1. LiBa2AlO4 (No. 11): r2SCAN meta-GGA calculated energy band gap 4.23 eV
2. Zr2CoNiSb2 (No. 43), rhodium-on-cobalt substitution (Rh(Co)), 1 out of 4: r2SCAN meta-GGA substitution energy E_sub -0.91 eV
3. Ca10Ge6F (No. 121): r2SCAN meta-GGA Ca–F nearest-neighbor distance 2.34 Å, shortest Ge–Ge bond length 2.56 Å, Ca–Ge nearest-neighbor distance 3.04 Å
4. LaPd2Ge3 (No. 139): r2SCAN meta-GGA unscreened Drude ħω_p 4.28 eV, lowest principal unscreened plasma frequency 2.68 eV, energy of the lowest plasmon mode 13.93 eV, −Re(ε)/Im(ε) at a wavelength of 633 nm 0.16, percentage of solar radiation absorbed by an opaque slab 41 %, daylight transmission at 10 nm thickness 31 %
5. ZnIr2Sn2 (P-3m1): DFT (PBEsol) electron-phonon resistivity at 300 K 17.9 μΩ·cm
6. Bi6O5F8 (No. 1): r2SCAN shifted to the HSE06 gap+SOC RI (long-wavelength limit) 2.12, electronic part of the relative permittivity (εel) 4.51, real refractive index (589 nm) 2.20, birefringence Δn at long wavelengths 0.089, birefringence at a wavelength of 589 nm 0.104, Abbe number Vd 21
7. C18H12O14Yb2 (No. 2): r2SCAN+rVV10 ⟨q_Bader⟩(Yb) 2.28 e, ⟨q_Bader⟩(H) 0.27 e, ⟨q_Bader⟩(C) 0.56 e, ⟨q_Bader⟩(O) -1.28 e
8. δ-Pd2Al3 (P-3m1), Y substituting for Pd, 1 in 18: MVS electronic density of states near the Fermi level (within about 0.4 eV) 0.233 states/eV per atom
9. nickelaustinite CaNi(AsO4)(OH): r2SCAN+U net magnetic moment μ 0.00 Bohr magnetons per atom
10. CaPt5Ga2 (Immm): r2SCAN meta-GGA V/N 17.3 A^3/atom
11. ZrIr (No. 63): r2SCAN meta-GGA ΔEf -0.99 eV/atom
12. CrPTeS3 (No. 12), at T = 300 K: r2SCAN+rVV10 phonon frequency below which 50% of the heat is carried for a grain size of 100 nm 47 1/cm, phonon frequency below which 90% of the heat is carried for a grain size of 100 nm 109 1/cm
13. Zr3Ta3FeGa2 (No. 189): r2SCAN meta-GGA Fermi-level DOS including spin-orbit effects 0.74 per eV per atom
14. LaZn2 (No. 191): r2SCAN meta-GGA K0 52 GPa
15. InGaN2 (Pmc21): r2SCAN meta-GGA ΔEf -0.34 eV/atom
16. Cu2HgGeTeSe3 (No. 8): r2SCAN+rVV10 EFG tensor eigenvalue Vzz for Cu -1.04 ×10²¹ V/m², Cu quadrupolar asymmetry parameter ηQ 0.98, absolute value of eQV_zz/h at the copper nucleus 5.52 MHz, highest Cu NQR frequency 3.18 MHz, EFG tensor eigenvalue Vzz for Ge -1.18 ×10²¹ V/m², Ge quadrupolar asymmetry parameter ηQ 0.35